Computed values

We ran DFT-r2SCAN on VMnRu$_{2}$ [P4/mmm] and found that its absorption cross section per unit volume of a small sphere in water from 400 to 700 nm is 7.5 μm²/μm³ and its absorption cross section per unit volume of a small sphere in water from 700 to 1350 nm is 2.5 μm²/μm³. We ran rev-vdW-DF2 on iodine trichloride [P$\bar{1}$] (at 1 GPa) and found that its electron effective mass is 0.50 mₑ. When Ta$_{4}$NiSi [I422] is calculated with DFT-r2SCAN, the reflectivity (450 nm) is 50 %, the reflectivity (550 nm) is 48 %, the reflectivity (633 nm) is 51 % and the reflectivity (650 nm) is 52 %. When Ca$_{2}$NbO$_{4}$ [Pbam] is calculated with r2SCANh, the total magnetic moment per atom is 0.0 μ_B/atom. When Nb2Cr2C3 [C2/m] is calculated with DFT-r2SCAN, the elastic constant C$_{46}$ is -22.7 GPa. When Rb$_{2}$CdCl$_{2}$F$_{2}$ [I4/mmm] (at 300 K) is calculated with r2SCAN+rVV10, the lattice thermal conductivity is 2.0 W/(m K), the isotopically pure lattice thermal conductivity is 2.0 W/(m K), the lattice thermal conductivity at a crystallite size of 100 nm is 1.5 W/(m K), the lattice thermal diffusivity is 1.2 mm²/s, the C$_{V}$ is 1.70 MJ/(m³ K) and the heat-capacity-weighted anharmonic linewidth (% of frequency) is 6.1. When cubic CaSiO3 perovskite [Pm-3m] (+2% uniaxial strain along [001]) is calculated with DFT-PBEsol, the total energy per atom referenced to zero strain is 2.878 meV/atom and the axial stress under uniaxial loading (tensile positive) is 5.212 GPa. When AcAg$_{2}$ [P6/mmm] is calculated with DFT-r2SCAN, the optical dielectric constant (real part, 633 nm) is -15 and the imaginary relative permittivity (2nk) at 633 nm is 8.3. When CaPt$_{2}$In$_{5}$ [Immm] is calculated with DFT-r2SCAN, the bare intraband plasma frequency ħω_p is 4.83 eV, the minimum unscreened plasma energy over polarizations is 4.57 eV, the lowest-energy plasmon is 12.35 eV, the localised surface plasmon Q factor (−ε$_{1}$/ε$_{2}$) for 633 nm light is 0.43, the solar absorptance of an opaque sample is 36 % and the visible light transmittance of a 10 nm film is 21 %. We ran DFT-PBEsol on Sr2CaSe3 [Cmcm] (+1.12% shear strain between [001] and [010]) and found that its hole effective mass (harmonic mean over directions) is 0.334 mₑ, its total energy per atom referenced to zero strain is 0.271 meV/atom and its shear stress σ$_{s}$ is 0.273 GPa. We ran PET-OMat-S (machine-learned potential) on UPt$_{4}$Au [F$\bar{4}$3m] and found that its frequency of the lowest Γ-point optical mode (negative values denote imaginary frequencies) is 30.86 cm^-1. When BaSrS$_{2}$ [R$\bar{3}$m] is calculated with r2SCAN+rVV10, the enthalpy of formation is -2.5 eV atom⁻¹.